{"formula": "triclinic Bi25TiO39", "sg": "#1", "xc": "r²SCAN+U", "Bi 6s partial density of states at the Fermi level per eV per Bi atom": 0.015, "Bi 6p partial density of states at the Fermi level per eV per Bi atom": 0.21, "Ti 3d partial density of states at the Fermi level per eV per Ti atom": 0.042, "O 2p partial density of states at the Fermi level per eV per O atom": 0.030}
{"formula": "tetragonal Hf4MnBi2", "sg": "#140", "xc": "r2SCAN", "Hf 5d partial density of states at the Fermi level per eV per Hf atom": 0.64, "Mn 3d partial density of states at the Fermi level per eV per Mn atom": 0.45, "Bi 6s partial density of states at the Fermi level per eV per Bi atom": 0.007, "Bi 6p partial density of states at the Fermi level per eV per Bi atom": 0.064}
{"formula": "Zr2PdGa8", "sg": "P4/mmm", "xc": "r2SCAN", "Zr 4d partial density of states at the Fermi level per eV per Zr atom": 0.44, "Pd 4d partial density of states at the Fermi level per eV per Pd atom": 0.11, "Ga 4s partial density of states at the Fermi level per eV per Ga atom": 0.067, "Ga 4p partial density of states at the Fermi level per eV per Ga atom": 0.16}
{"formula": "cubic AgHf4S8", "sg": "#216", "xc": "r2SCAN", "Ag 4d partial density of states at the Fermi level per eV per Ag atom": 0.016, "Hf 5d partial density of states at the Fermi level per eV per Hf atom": 0.73, "S 3p partial density of states at the Fermi level per eV per S atom": 0.059}
{"formula": "trigonal Ti8C3Sb2N3", "sg": "#164", "xc": "r2SCAN", "Ti 3d partial density of states at the Fermi level per eV per Ti atom": 0.84, "C 2p partial density of states at the Fermi level per eV per C atom": 0.074, "Sb 5s partial density of states at the Fermi level per eV per Sb atom": 0.050, "Sb 5p partial density of states at the Fermi level per eV per Sb atom": 0.34, "N 2p partial density of states at the Fermi level per eV per N atom": 0.099}
{"formula": "hexagonal Ba4CaInAl5", "sg": "#187", "xc": "r2SCAN", "Ba 5d partial density of states at the Fermi level per eV per Ba atom": 0.51, "Ca 3d partial density of states at the Fermi level per eV per Ca atom": 0.54, "In 5s partial density of states at the Fermi level per eV per In atom": 0.014, "In 5p partial density of states at the Fermi level per eV per In atom": 1.34, "Al 3p partial density of states at the Fermi level per eV per Al atom": 0.39}
{"formula": "tetragonal Zr4NiSi", "sg": "#97", "xc": "r2SCAN", "Zr 4d partial density of states at the Fermi level per eV per Zr atom": 1.06, "Ni 3d partial density of states at the Fermi level per eV per Ni atom": 0.57, "Si 3p partial density of states at the Fermi level per eV per Si atom": 0.23}
{"formula": "trigonal Hf2Ni6Ge", "sg": "#164", "xc": "r2SCAN", "Hf 5d partial density of states at the Fermi level per eV per Hf atom": 0.51, "Ni 3d partial density of states at the Fermi level per eV per Ni atom": 0.56, "Ge 4s partial density of states at the Fermi level per eV per Ge atom": 0.037, "Ge 4p partial density of states at the Fermi level per eV per Ge atom": 0.41}
{"formula": "tetragonal Sc5SbTe4", "sg": "#87", "xc": "r²SCAN+rVV10", "Sc 3d partial density of states at the Fermi level per eV per Sc atom": 1.19, "Sb 5s partial density of states at the Fermi level per eV per Sb atom": 0.006, "Sb 5p partial density of states at the Fermi level per eV per Sb atom": 0.073, "Te 5s partial density of states at the Fermi level per eV per Te atom": 0.006, "Te 5p partial density of states at the Fermi level per eV per Te atom": 0.068}
{"formula": "tetragonal LiScTl2", "sg": "#123", "xc": "r2SCAN", "Sc 3d partial density of states at the Fermi level per eV per Sc atom": 0.93, "Tl 6s partial density of states at the Fermi level per eV per Tl atom": 0.041, "Tl 6p partial density of states at the Fermi level per eV per Tl atom": 0.36}
{"formula": "monoclinic Ca8Ga2Ge", "sg": "#12", "xc": "r2SCAN", "Ca 3d partial density of states at the Fermi level per eV per Ca atom": 0.34, "Ga 4s partial density of states at the Fermi level per eV per Ga atom": 0.018, "Ga 4p partial density of states at the Fermi level per eV per Ga atom": 0.18, "Ge 4s partial density of states at the Fermi level per eV per Ge atom": 0.017, "Ge 4p partial density of states at the Fermi level per eV per Ge atom": 0.15}
{"formula": "NiRh4Ir7", "sg": "P-1", "xc": "r2SCAN", "Ni 3d partial density of states at the Fermi level per eV per Ni atom": 1.22, "Rh 4d partial density of states at the Fermi level per eV per Rh atom": 1.21, "Ir 5d partial density of states at the Fermi level per eV per Ir atom": 0.99}
{"formula": "hexagonal Y2CuGa2Ge", "sg": "#187", "xc": "r2SCAN", "Y 4d partial density of states at the Fermi level per eV per Y atom": 0.87, "Cu 3d partial density of states at the Fermi level per eV per Cu atom": 0.13, "Ga 4s partial density of states at the Fermi level per eV per Ga atom": 0.024, "Ga 4p partial density of states at the Fermi level per eV per Ga atom": 0.23, "Ge 4s partial density of states at the Fermi level per eV per Ge atom": 0.005, "Ge 4p partial density of states at the Fermi level per eV per Ge atom": 0.34}
{"formula": "monoclinic NiPdNbTe3", "sg": "#11", "xc": "r²SCAN+rVV10", "Ni 3d partial density of states at the Fermi level per eV per Ni atom": 0.47, "Pd 4d partial density of states at the Fermi level per eV per Pd atom": 0.43, "Nb 4d partial density of states at the Fermi level per eV per Nb atom": 0.51, "Te 5s partial density of states at the Fermi level per eV per Te atom": 0.009, "Te 5p partial density of states at the Fermi level per eV per Te atom": 0.40}
{"formula": "monoclinic Ti2WMoC3", "sg": "#8", "xc": "r2SCAN", "Ti 3d partial density of states at the Fermi level per eV per Ti atom": 0.32, "W 5d partial density of states at the Fermi level per eV per W atom": 0.60, "Mo 4d partial density of states at the Fermi level per eV per Mo atom": 0.74, "C 2p partial density of states at the Fermi level per eV per C atom": 0.098}
{"formula": "orthorhombic YSc3Rh2", "sg": "#26", "xc": "r2SCAN", "Y 4d partial density of states at the Fermi level per eV per Y atom": 0.96, "Sc 3d partial density of states at the Fermi level per eV per Sc atom": 1.02, "Rh 4d partial density of states at the Fermi level per eV per Rh atom": 0.18}
{"formula": "orthorhombic Mg2RuB6", "sg": "#55", "xc": "r2SCAN", "Ru 4d partial density of states at the Fermi level per eV per Ru atom": 0.57, "B 2p partial density of states at the Fermi level per eV per B atom": 0.25}
{"formula": "tetragonal ScMnCoSi2", "sg": "#119", "xc": "r2SCAN", "Sc 3d partial density of states at the Fermi level per eV per Sc atom": 0.39, "Mn 3d partial density of states at the Fermi level per eV per Mn atom": 0.42, "Co 3d partial density of states at the Fermi level per eV per Co atom": 0.67, "Si 3p partial density of states at the Fermi level per eV per Si atom": 0.18}
{"formula": "Ba5Sb", "sg": "C2/m", "xc": "r2SCAN", "Ba 5d partial density of states at the Fermi level per eV per Ba atom": 0.81, "Sb 5s partial density of states at the Fermi level per eV per Sb atom": 0.016, "Sb 5p partial density of states at the Fermi level per eV per Sb atom": 0.18}
{"formula": "MgIn5Sn", "sg": "P4/mmm", "xc": "r2SCAN", "In 5s partial density of states at the Fermi level per eV per In atom": 0.13, "In 5p partial density of states at the Fermi level per eV per In atom": 0.30, "Sn 5s partial density of states at the Fermi level per eV per Sn atom": 0.090, "Sn 5p partial density of states at the Fermi level per eV per Sn atom": 0.34}
{"formula": "hexagonal Ca3Au2In3", "sg": "#189", "xc": "r2SCAN", "Ca 3d partial density of states at the Fermi level per eV per Ca atom": 0.34, "Au 5d partial density of states at the Fermi level per eV per Au atom": 0.043, "In 5s partial density of states at the Fermi level per eV per In atom": 0.056, "In 5p partial density of states at the Fermi level per eV per In atom": 0.50}
{"formula": "AgRh2Se4", "sg": "Fd-3m", "xc": "r2SCAN", "Ag 4d partial density of states at the Fermi level per eV per Ag atom": 0.33, "Rh 4d partial density of states at the Fermi level per eV per Rh atom": 0.67, "Se 4p partial density of states at the Fermi level per eV per Se atom": 0.84}
{"formula": "tetragonal MgMn2Au4Al", "sg": "#123", "xc": "r2SCAN", "Mn 3d partial density of states at the Fermi level per eV per Mn atom": 0.36, "Au 5d partial density of states at the Fermi level per eV per Au atom": 0.060, "Al 3p partial density of states at the Fermi level per eV per Al atom": 0.36}
{"formula": "trigonal Ti10GeSb6", "sg": "#162", "xc": "r2SCAN", "Ti 3d partial density of states at the Fermi level per eV per Ti atom": 1.05, "Ge 4s partial density of states at the Fermi level per eV per Ge atom": 0.010, "Ge 4p partial density of states at the Fermi level per eV per Ge atom": 0.046, "Sb 5s partial density of states at the Fermi level per eV per Sb atom": 0.006, "Sb 5p partial density of states at the Fermi level per eV per Sb atom": 0.074}